{"compound": "La5NiPb2", "space_group": "I4/mcm", "method": "r2SCAN meta-GGA", "density [g/cm³]": 7.52, "atomization energy per atom [eV per atom]": 4.26, "total DOS at the Fermi energy [per eV per atom]": 0.58}
{"compound": "HfOsAl2", "space_group": "Fm-3m", "method": "r2SCAN meta-GGA", "density [g/cm³]": 11.25, "atomization energy per atom [eV per atom]": 5.74, "total DOS at the Fermi energy [per eV per atom]": 0.44}
{"compound": "monoclinic MnOHBr", "space_group": "C2/m", "method": "r2SCAN+rVV10", "density [g/cm³]": 4.12, "E_hull (compound itself excluded from the hull) [meV atom⁻¹]": -41, "atomization energy per atom [eV per atom]": 3.92}
{"compound": "triclinic LiBr3·2H2O", "space_group": "P1", "method": "r2SCAN+rVV10", "density [g/cm³]": 2.83}
{"compound": "CoInF3", "space_group": "Pm-3m", "method": "r2SCAN+U", "density [g/cm³]": 5.43, "E_hull (compound itself excluded from the hull) [meV atom⁻¹]": 159}
{"compound": "orthorhombic Ta3ZrCoSe4", "space_group": "Pbam", "method": "r2SCAN meta-GGA", "density [g/cm³]": 7.80, "E_hull (compound itself excluded from the hull) [meV atom⁻¹]": 89, "atomization energy per atom [eV per atom]": 5.76, "total DOS at the Fermi energy [per eV per atom]": 0.24}
{"compound": "K2Li2Ge", "space_group": "P-3m1", "method": "r2SCAN meta-GGA", "density [g/cm³]": 1.50, "E_hull (compound itself excluded from the hull) [meV atom⁻¹]": 80, "atomization energy per atom [eV per atom]": 1.91, "total DOS at the Fermi energy [per eV per atom]": 0.42}
{"compound": "monoclinic Hg2GdNaO4", "space_group": "C2/c", "method": "r2SCAN meta-GGA", "density [g/cm³]": 8.05, "E_hull (compound itself excluded from the hull) [meV atom⁻¹]": -16, "atomization energy per atom [eV per atom]": 3.90}